With r2SCAN with HSE06 band edges, we obtain for Y on Ta's site in M-YTaO4 (space group C2/c) (remark: further charges may be stable) an emission bandwidth at 300 K for electron capture by a center of charge -1 of 0.64 eV.

With HSE06, we obtain for Cu$_{\mathrm{Ga}}$ in beta-Ga$_2$O$_3$ (space group No. 12) (Wyckoff position 4i (0.34, 0, 0.19)) (remark: further charges may be stable) an emission bandwidth at 300 K for electron capture by a center of charge 0 of 0.65 eV.

Calculations on Mg$_{\mathrm{Ga}}$ in SrGa$_2$O$_4$ (space group No. 14) (crystallographic site 4e, x/a = 0.4, y/b = 0.63, z/c = 0.59) with r2SCAN with HSE06 band edges yield an emission bandwidth at 300 K for electron capture by a center of charge 0 of 0.75 eV.

With HSE06, we obtain for Ca vacancy in gamma-Ca2SiO4 (space group Pnma) (site 4a at 0 0 0) an emission bandwidth at 300 K for electron capture by a center of charge -1 of 0.75 eV.

With r2SCAN+rVV10 with HSE06 band edges, we obtain for Vac$_{\mathrm{Bi}}$ in Ca$_6$Bi$_2$AsP (space group No. 14) an emission bandwidth at 300 K for hole capture by a center of charge +1 of 0.31 eV.

Calculations on Eu$_{\mathrm{Zr}}$ in Zr$_5$Ti$_7$O$_{24}$ (space group No. 7) (Wyckoff site 2a, x = 0.78, y = 0.25, z = 0.72) with r2SCAN with HSE06 band edges (remark: further charges may be stable) yield an emission bandwidth at 300 K for hole capture by a center of charge -2 of 0.45 eV.

With r2SCAN with HSE06 band edges, we obtain for Pb$_{\mathrm{Bi}}$ in rhombohedral Ba$_2$BiSbO$_6$ an emission bandwidth at 300 K for electron capture by a center of charge 0 of 0.53 eV.

With r2SCAN with HSE06 band edges, we obtain for Pd$_{\mathrm{Ba}}$ in BaDy$_2$PdO$_5$ (space group No. 127) an emission bandwidth at 300 K for electron capture by a center of charge 0 of 0.59 eV.